Mn$_3$Br$_8$ (C2/m)
functional: r2SCAN+U+rVV10
cell volume (Z = 2): 600.8 Å³

SnPb$_3$STe$_3$ (Pmm2)
functional: optB88-vdW
cell volume (8 atoms): 276.3 Å³

Y$_3$MoO$_6$ (R$\bar{3}$)
functional: DFT-PBEsol
cell volume (hexagonal axes): 829.9 Å³
number of formula units Z: 6

tetragonal spinel ZnMn$_2$O$_4$
functional: r2SCAN+D4
cell volume: 307.2 Å³
number of atoms in the cell: 28

BaTlSe$_6$I (P$\bar{6}$m2)
functional: SevenNet-0 (machine-learned potential)
cell volume: 321.5 Å³
number of atoms in the cell: 9
volume per atom: 35.72 Å³

SnZrBr$_6$ (R$\bar{3}$)
functional: DFT-r2SCAN
cell volume (hexagonal axes, Z = 3): 786.3 Å³

CsAl(CN$_2$)$_2$ (Fdd2)
functional: DFT-r2SCAN
cell volume: 1311 Å³
number of formula units Z: 8

SrAg$_5$Ga (I$\bar{4}$m2)
functional: DFT-r2SCAN
cell volume (14 atoms): 279.3 Å³
volume per atom: 19.95 Å³